Cr(110) on YF3(001) (β-YF3 structure); r2SCAN+rVV10 with HSE06 band edges; electron barrier 3.47 eV
tetragonal Cu₂Au₅Zn (I4/mmm, #139); DFT (r2SCAN); reflectance (450 nm) 47 %; reflectance (550 nm) 62 %; reflectance (633 nm) 78 %; reflectance (650 nm) 82 %